Simulation summary

crystal  space group  system  functional  remark  result
Cu3 Na1 Ni4 O12  Im-3  -  r2SCAN+DMFT at 600 K  -  smaller of the magnetic-ion shares of the valence and conduction band edge states in DMFT, taken as 0 when no gap exists or a wide band sets it 0.00 %
CaMo2O4  I-4m2  double counting: following, bands: pbesol, kelvin: 600  PBEsol+DMFT at 600 K  -  smaller of the magnetic-ion shares of the valence and conduction band edge states in DMFT, taken as 0 when no gap exists or a wide band sets it 0.00 %
C2 Fe2 Y1  Fddd  double counting: fixed, bands: r2scan, kelvin: 600  r2SCAN+DMFT at 600 K with a fixed double counting  -  smaller of the magnetic-ion shares of the valence and conduction band edge states in DMFT, taken as 0 when no gap exists or a wide band sets it 0.00 %
Co1 Ge1 Hf1  Pnma  -  PBEsol+DMFT at 600 K with a fixed double counting  -  smaller of the magnetic-ion shares of the valence and conduction band edge states in DMFT, taken as 0 when no gap exists or a wide band sets it 0.00 %; mean persistent Co moment (DMFT) 0.28 Bohr magnetons
Cd4 Rh1  Im-3m  double counting: fixed, kelvin: 600  PBEsol+DMFT at 600 K with a fixed double counting  -  smaller of the magnetic-ion shares of the valence and conduction band edge states in DMFT, taken as 0 when no gap exists or a wide band sets it 0.00 %
Fe1 Ni1 Si1  Pnma  j: 0.4, double counting: fixed, bands: r2scan, kelvin: 600  r2SCAN+DMFT at 600 K with J = 0.4 eV and a fixed double counting  -  smaller of the magnetic-ion shares of the valence and conduction band edge states in DMFT, taken as 0 when no gap exists or a wide band sets it 0.00 %
HoMnSn2  P21/m  double counting: fixed, bands: pbesol, kelvin: 600  PBEsol+DMFT at 600 K with a fixed double counting  4f levels left out; 4f moments left out  smaller of the magnetic-ion shares of the valence and conduction band edge states in DMFT, taken as 0 when no gap exists or a wide band sets it 0.00 %; mean persistent Mn moment (DMFT) 3.16 Bohr magnetons
Co5 Rh4 Zr1  P4/m  double counting: fixed, bands: r2scan, kelvin: 600  r2SCAN+DMFT at 600 K with a fixed double counting  -  smaller of the magnetic-ion shares of the valence and conduction band edge states in DMFT, taken as 0 when no gap exists or a wide band sets it 0.00 %
BaMoO3  P63/mmc  double counting: following, bands: pbesol, kelvin: 600  PBEsol+DMFT at 600 K  -  smaller of the magnetic-ion shares of the valence and conduction band edge states in DMFT, taken as 0 when no gap exists or a wide band sets it 0.00 %
N6 Nb4 V1  P-31m  double counting: following, bands: r2scan, kelvin: 600  r2SCAN+DMFT at 600 K  -  smaller of the magnetic-ion shares of the valence and conduction band edge states in DMFT, taken as 0 when no gap exists or a wide band sets it 0.00 %
Al1 C5 Mn2 Ti4  P6_3/mmc  j: 0.55, double counting: fixed, bands: r2scan, kelvin: 600  r2SCAN+DMFT at 600 K with J = 0.55 eV and a fixed double counting  -  smaller of the magnetic-ion shares of the valence and conduction band edge states in DMFT, taken as 0 when no gap exists or a wide band sets it 0.00 %
Fe7Al3  C2/m  -  PBEsol+DMFT at 600 K with a fixed double counting  -  smaller of the magnetic-ion shares of the valence and conduction band edge states in DMFT, taken as 0 when no gap exists or a wide band sets it 0.00 %; mean persistent Fe moment (DMFT) 1.61 Bohr magnetons
CaV4O9  P4/n  -  r2SCAN+DMFT at 600 K  -  smaller of the magnetic-ion shares of the valence and conduction band edge states in DMFT, taken as 0 when no gap exists or a wide band sets it 85 %
Al1 In1 Mn2 Ti4  P-4m2  double counting: fixed, bands: pbesol, kelvin: 600  PBEsol+DMFT at 600 K with a fixed double counting  -  smaller of the magnetic-ion shares of the valence and conduction band edge states in DMFT, taken as 0 when no gap exists or a wide band sets it 0.00 %
Ba1 Co1 N1  Cmcm  double counting: following, bands: r2scan, kelvin: 600  r2SCAN+DMFT at 600 K  -  smaller of the magnetic-ion shares of the valence and conduction band edge states in DMFT, taken as 0 when no gap exists or a wide band sets it 0.00 %
Cu2 O3 Sr1  Cmmm  -  PBEsol+DMFT at 600 K  -  smaller of the magnetic-ion shares of the valence and conduction band edge states in DMFT, taken as 0 when no gap exists or a wide band sets it 62 %
Mn3 Nd1 O9 Sr2  C2/c  -  PBEsol+DMFT at 600 K  4f levels left out; 4f moments left out  smaller of the magnetic-ion shares of the valence and conduction band edge states in DMFT, taken as 0 when no gap exists or a wide band sets it 0.00 %; mean persistent Mn moment (DMFT) 3.24 Bohr magnetons
Sc5Nb3Fe6Be9Al  R3m  double counting: fixed, bands: pbesol, kelvin: 600  PBEsol+DMFT at 600 K with a fixed double counting  -  smaller of the magnetic-ion shares of the valence and conduction band edge states in DMFT, taken as 0 when no gap exists or a wide band sets it 0.00 %
Co3 Hf1  R-3m  double counting: fixed, kelvin: 600  r2SCAN+DMFT at 600 K with a fixed double counting  -  smaller of the magnetic-ion shares of the valence and conduction band edge states in DMFT, taken as 0 when no gap exists or a wide band sets it 0.00 %
Mn3 Ta2 Zr2  P6/mmm  double counting: fixed, kelvin: 600  r2SCAN+DMFT at 600 K with a fixed double counting  -  smaller of the magnetic-ion shares of the valence and conduction band edge states in DMFT, taken as 0 when no gap exists or a wide band sets it 0.00 %
Li4Ni3Pd3Nb2O16  P1  double counting: following, bands: r2scan, kelvin: 600  r2SCAN+DMFT at 600 K  -  smaller of the magnetic-ion shares of the valence and conduction band edge states in DMFT, taken as 0 when no gap exists or a wide band sets it 0.00 %
Co7 Ni1  Fm-3m  double counting: fixed, bands: r2scan, kelvin: 600  r2SCAN+DMFT at 600 K with a fixed double counting  -  smaller of the magnetic-ion shares of the valence and conduction band edge states in DMFT, taken as 0 when no gap exists or a wide band sets it 0.00 %
MnRhAl2  I4/mmm  double counting: fixed, bands: r2scan, kelvin: 600  r2SCAN+DMFT at 600 K with a fixed double counting  -  smaller of the magnetic-ion shares of the valence and conduction band edge states in DMFT, taken as 0 when no gap exists or a wide band sets it 0.00 %
Zr3V4Fe2  P-1  -  PBEsol+DMFT at 600 K with a fixed double counting  -  smaller of the magnetic-ion shares of the valence and conduction band edge states in DMFT, taken as 0 when no gap exists or a wide band sets it 0.00 %
Fe1 Mg6 Ru3  R32  double counting: fixed, bands: pbesol, kelvin: 600  PBEsol+DMFT at 600 K with a fixed double counting  -  smaller of the magnetic-ion shares of the valence and conduction band edge states in DMFT, taken as 0 when no gap exists or a wide band sets it 0.00 %
C2 Hf1 N2 Sr2 V1  P6_3/mmc  double counting: fixed, bands: r2scan, kelvin: 600  r2SCAN+DMFT at 600 K with a fixed double counting  -  smaller of the magnetic-ion shares of the valence and conduction band edge states in DMFT, taken as 0 when no gap exists or a wide band sets it 0.00 %